r2SCAN+rVV10 with HSE06 band edges run on BaP₃ (C2/m), S replacing P (SP), lattice site 8j, frac. coords. 0.08 0.27 0.71, grown under conditions where the defect forms most readily (remark: further charges may be stable) finished: formation energy at the VBM for charge state +1 = 0.75 eV, formation energy at the VBM for charge state 0 = 1.72 eV, formation energy at the VBM for charge state -1 = 2.65 eV
r²SCAN run on MgRh₄Zn₂Sn (R3̄m) finished: imaginary dielectric function ε_2 (interband only) at 0.5 eV = 18, imaginary dielectric function ε_2 (interband only) at 0.75 eV = 16, imaginary dielectric function ε_2 (interband only) at 1 eV = 17, imaginary dielectric function ε_2 (interband only) at 1.25 eV = 19, imaginary dielectric function ε_2 (interband only) at 1.5 eV = 19, imaginary dielectric function ε_2 (interband only) at 2 eV = 17
rSCAN run on Nb₄C₃N (P4/mmm) finished: density of states N(E) averaged over approximately E_F ± 0.2 eV = 0.386 states/eV per atom
r²SCAN run on Mg₃Zn₃Mn₂Mo₇ON₁₄ (P3m1) finished: calculated density = 7.16 g cm⁻³, energy relative to competing phases = 16 meV/atom, cohesive energy (E_coh) = 4.99 eV/atom
SCAN run on AgCu3 (C2/m), -1.2% biaxial strain in the (001) plane finished: density of states N(E) averaged over approximately E_F ± 0.2 eV = 0.270 states/eV per atom, average Fermi velocity = 10.91 10⁵ m/s
r2SCAN with spin–orbit coupling run on Pb₃SnTe₄ (P4/mmm), holes (remark: The undoped crystal's own electrons and holes change the coefficient by 10 μV/K or more up to 10¹⁹ per cm³ at 300 K, up to 10¹⁹ at 600 K and up to 10²⁰ at 900 K, and the second set's often at heavier doping and lower temperature too. Those values, of which some even have their sign reversed, hang on the gap, and on giving electrons and holes the same relaxation time. r2SCAN usually makes a gap too narrow. HSE06 gives these bands a gap of 0.06 eV) finished: max. power factor/τ (Seebeck magnitude ≥ 100 μV/K, T = 300 K) = 5.2 ×10¹⁰ W/(m K² s)
r²SCAN run on Sr₃RuO₆ (P1) finished: C45 = 2.2 GPa, C46 = -1.3 GPa, C56 = -0.7 GPa
GGA-PBEsol run on La₂Pd₄Ga₃Si (C222), Zn replacing Ga (ZnGa) (4-fold site), 1/9 substitution finished: density of states N(E) averaged over approximately E_F ± 0.4 eV = 0.598 states/eV per atom